Calculated properties

* BiNOF6 in R3: r2SCAN+rVV10 total magnetic moment per formula unit 0.00 μB
* Cs2NiSF6 in I4/mmm: r2SCAN+U magnetic moment 0.00 μB/formula unit
* manganese(II) metasilicate clinopyroxene: r2SCAN+U total magnetic moment per formula unit 0.00 μB
* samarium(III) iodate in P21/c: DFT-r2SCAN (remark: 4f moments left out) M_tot 0.00 μB per formula unit